Simulation summary

DFT (r2SCAN) run on monoclinic Sc4Ni2In5 (P2/m) finished: E above hull = 10 meV/atom, atomisation energy per atom = 3.94 eV atom⁻¹, N(E_F) = 0.55 per eV per atom, bare Sommerfeld coefficient = 14.2 mJ/(mol K²), volumetric mass density = 6.48 g/cm³
DFT (r2SCAN) run on tetragonal Sc3FeCo2 (P4/mmm) finished: E above hull = 82 meV/atom, atomisation energy per atom = 4.53 eV atom⁻¹, N(E_F) = 0.60 per eV per atom, bare Sommerfeld coefficient = 8.52 mJ/(mol K²), volumetric mass density = 5.30 g/cm³
DFT (r2SCAN) run on SrPt4Sn12 (Im-3) finished: E above hull = 3 meV/atom, atomisation energy per atom = 4.16 eV atom⁻¹, N(E_F) = 0.45 per eV per atom, bare Sommerfeld coefficient = 17.9 mJ/(mol K²), volumetric mass density = 8.92 g/cm³, formation energy with SOC = -0.410 eV atom⁻¹
DFT (r2SCAN) run on tetragonal CeTl2Sn (P4/mmm) finished: E above hull = 0.0 meV/atom, atomisation energy per atom = 3.29 eV atom⁻¹, N(E_F) = 0.70 per eV per atom, bare Sommerfeld coefficient = 6.56 mJ/(mol K²), volumetric mass density = 10.04 g/cm³, formation energy with SOC = -0.466 eV atom⁻¹
DFT (r2SCAN) run on tetragonal ScAg2 (I4/mmm) finished: E above hull = 0.0 meV/atom, atomisation energy per atom = 3.55 eV atom⁻¹, N(E_F) = 0.37 per eV per atom, bare Sommerfeld coefficient = 2.61 mJ/(mol K²), volumetric mass density = 7.78 g/cm³
DFT (r2SCAN) run on orthorhombic MnPd11 (Immm) finished: E above hull = 0.0 meV/atom, atomisation energy per atom = 4.16 eV atom⁻¹, N(E_F) = 1.02 per eV per atom, bare Sommerfeld coefficient = 28.8 mJ/(mol K²), volumetric mass density = 11.36 g/cm³
DFT (r2SCAN) run on monoclinic V3Mo8 (C2/m) finished: E above hull = 3 meV/atom, atomisation energy per atom = 5.48 eV atom⁻¹, N(E_F) = 0.51 per eV per atom, bare Sommerfeld coefficient = 13.3 mJ/(mol K²), volumetric mass density = 9.31 g/cm³
DFT (r2SCAN) run on cubic Y4RhAl (F-43m) finished: E above hull = 0.0 meV/atom, atomisation energy per atom = 4.78 eV atom⁻¹, N(E_F) = 0.61 per eV per atom, bare Sommerfeld coefficient = 8.64 mJ/(mol K²), volumetric mass density = 5.22 g/cm³
r2SCAN+rVV10 run on monoclinic Rb3BaCe2S6 (C2/m) finished: E above hull = 0.0 meV/atom, atomisation energy per atom = 4.69 eV atom⁻¹, N(E_F) = 0.91 per eV per atom, bare Sommerfeld coefficient = 25.7 mJ/(mol K²), volumetric mass density = 3.94 g/cm³
DFT (r2SCAN) run on Ba2Cu2CrF12 (P-1) finished: E above hull = 0.0 meV/atom, atomisation energy per atom = 4.53 eV atom⁻¹, N(E_F) = 0.25 per eV per atom, bare Sommerfeld coefficient = 10.0 mJ/(mol K²), volumetric mass density = 5.06 g/cm³
DFT (r2SCAN) run on MgCo6Ge6 (P6/mmm) finished: E above hull = 50 meV/atom, atomisation energy per atom = 4.18 eV atom⁻¹, N(E_F) = 0.33 per eV per atom, bare Sommerfeld coefficient = 10.1 mJ/(mol K²), volumetric mass density = 8.13 g/cm³
DFT (r2SCAN) run on rhombohedral NiCrTe3 (R-3) finished: E above hull = 92 meV/atom, atomisation energy per atom = 3.24 eV atom⁻¹, N(E_F) = 0.33 per eV per atom, bare Sommerfeld coefficient = 3.90 mJ/(mol K²), volumetric mass density = 6.89 g/cm³, formation energy with SOC = -0.246 eV atom⁻¹
r2SCAN+rVV10 run on triclinic Ag4HgCl8 (P-1) finished: E above hull = 45 meV/atom, atomisation energy per atom = 2.48 eV atom⁻¹, N(E_F) = 0.40 per eV per atom, bare Sommerfeld coefficient = 12.3 mJ/(mol K²), volumetric mass density = 4.76 g/cm³, formation energy with SOC = -0.639 eV atom⁻¹
DFT (r2SCAN) run on Ta3V (Cmcm) finished: E above hull = 74 meV/atom, atomisation energy per atom = 7.12 eV atom⁻¹, N(E_F) = 1.02 per eV per atom, bare Sommerfeld coefficient = 9.60 mJ/(mol K²), volumetric mass density = 14.34 g/cm³, formation energy with SOC = 0.013 eV atom⁻¹
DFT (r2SCAN) run on rhombohedral Mg2Co3Ni (R-3m) finished: E above hull = 50 meV/atom, atomisation energy per atom = 3.72 eV atom⁻¹, N(E_F) = 0.71 per eV per atom, bare Sommerfeld coefficient = 10.02 mJ/(mol K²), volumetric mass density = 5.95 g/cm³
DFT (r2SCAN) run on orthorhombic HfZrCu (Cmcm) finished: E above hull = 6 meV/atom, atomisation energy per atom = 5.45 eV atom⁻¹, N(E_F) = 0.49 per eV per atom, bare Sommerfeld coefficient = 3.48 mJ/(mol K²), volumetric mass density = 9.75 g/cm³, formation energy with SOC = -0.139 eV atom⁻¹
r2SCAN+U run on monoclinic Ag3NpI2Br6 (C2/m) finished: E above hull = 36 meV/atom, N(E_F) = 0.48 per eV per atom, bare Sommerfeld coefficient = 13.4 mJ/(mol K²), volumetric mass density = 5.62 g/cm³, DOS at the Fermi level (SOC included) = 0.56 per eV per atom
DFT (r2SCAN) run on monoclinic Y2Pd3Ga9 (C2/c) finished: E above hull = 21 meV/atom, atomisation energy per atom = 3.92 eV atom⁻¹, N(E_F) = 0.42 per eV per atom, bare Sommerfeld coefficient = 13.9 mJ/(mol K²), volumetric mass density = 7.79 g/cm³
DFT (r2SCAN) run on orthorhombic Ti5MnRu6 (Immm) finished: E above hull = 4 meV/atom, atomisation energy per atom = 6.08 eV atom⁻¹, N(E_F) = 0.52 per eV per atom, bare Sommerfeld coefficient = 14.6 mJ/(mol K²), volumetric mass density = 8.72 g/cm³
r2SCAN+rVV10 run on orthorhombic La3AsTe2 (Immm) finished: E above hull = 14 meV/atom, atomisation energy per atom = 5.33 eV atom⁻¹, N(E_F) = 0.49 per eV per atom, bare Sommerfeld coefficient = 6.90 mJ/(mol K²), volumetric mass density = 6.40 g/cm³, formation energy with SOC = -1.869 eV atom⁻¹
DFT (r2SCAN) run on Co3Ni3Cu (P63/m) finished: E above hull = 84 meV/atom, atomisation energy per atom = 4.51 eV atom⁻¹, N(E_F) = 0.91 per eV per atom, bare Sommerfeld coefficient = 14.91 mJ/(mol K²), volumetric mass density = 9.19 g/cm³
DFT (r2SCAN) run on rhombohedral La3Pd2Au (R-3c) finished: E above hull = 102 meV/atom, atomisation energy per atom = 4.66 eV atom⁻¹, N(E_F) = 0.88 per eV per atom, bare Sommerfeld coefficient = 12.48 mJ/(mol K²), volumetric mass density = 8.08 g/cm³, formation energy with SOC = -0.765 eV atom⁻¹
DFT (r2SCAN) run on hexagonal FeRh6Pt (P-6m2) finished: E above hull = 61 meV/atom, atomisation energy per atom = 5.42 eV atom⁻¹, N(E_F) = 1.09 per eV per atom, bare Sommerfeld coefficient = 20.48 mJ/(mol K²), volumetric mass density = 13.01 g/cm³, formation energy with SOC = -0.047 eV atom⁻¹
DFT (r2SCAN) run on monoclinic La4Ga2Sn5 (P2/m) finished: E above hull = 10 meV/atom, atomisation energy per atom = 4.24 eV atom⁻¹, N(E_F) = 0.30 per eV per atom, bare Sommerfeld coefficient = 7.7 mJ/(mol K²), volumetric mass density = 6.81 g/cm³, formation energy with SOC = -0.816 eV atom⁻¹